First-principles data

Q: What does hybrid DFT (HSE06) give for Sr2OTe (Cmcm)?
A: The computed E_g is 2.4 eV.

Q: What does r2SCAN+rVV10 with HSE06 band edges give for a F substitutional on Se in Ga4SnSb2Se (I-42m) (remark: further charges may be stable)?
A: The charge-state transition level (1+/1-) referenced to the VBM is 0.05 eV and the charge-state transition level (1+/1-) under the CBM is 0.62 eV.

Task: estimate the DFT (r2SCAN) result for Ga7Al3 (P-1).
Answer: elastic stiffness constant C44 19.6 GPa, elastic stiffness constant C55 17.1 GPa, elastic stiffness constant C66 19.3 GPa, elastic stiffness constant C14 5.2 GPa, elastic stiffness constant C15 0.9 GPa and elastic stiffness constant C16 -1.5 GPa

Task: estimate the DFT (r2SCAN) result for the germanium–tin anti-site defect pair in zinc-blende SnGe (charge: 0).
Answer: formation energy of a close antisite pair 0.16 eV

Task: estimate the DFT (PBE) result for dichromium nitride (P-31m).
Answer: a 4.777 Å and c-axis length 4.457 Å
Measurements on it find a = 4.76, c = 4.438 Å (hexagonal).

Task: estimate the HISS result for YAu2In (I4/mmm).
Answer: computed E_g 0.0 eV

Q: What does DFT (r2SCAN) give for YZr2Ga6 (P6/mmm)?
A: The modulus of rigidity is 71.3 GPa, the Young's modulus is 174 GPa, the Poisson's ratio is 0.22, the calculated density is 6.85 g/cm^3, the bulk modulus (K) is 101 GPa and the A^U is 0.21.

Q: What does DFT (r2SCAN) give for MnPt12Al3 (P4/mmm)?
A: The Mn spin moment magnitude (with SOC) is 4.05 Bohr magnetons.

Q: What does r2SCAN+U give for Sr2CrSnO6 (C2/m)?
A: The hull distance is 51 meV atom⁻¹, the calculated density is 6.00 g/cm^3 and the SOC-corrected formation energy is -2.564 eV atom⁻¹.

Task: estimate the r2SCAN + spin-orbit coupling result for MnCu4 (I4/m).
Answer: Cu orbital moment for magnetization along the c axis 0.004 Bohr magnetons and orbital moment of Cu for a-axis magnetisation 0.004 Bohr magnetons

Q: What does DFT (r2SCAN) give for a neutral missing Ga atom in Ga3AlO6 (P-1) (Ga-rich chemical potentials, position 2i, (x, y, z) = (0.11, 0.18, 0.7))?
A: The defect formation energy (no ionic relaxation) is 10.24 eV and the ΔM_net is 3 Bohr magnetons.

Task: estimate the r2SCAN with the coupling to phonons result for ZrIn (P4/mmm).
Answer: Sommerfeld constant from r2SCAN with any spin-orbit coupling correction included 3.60 mJ/(mol K²)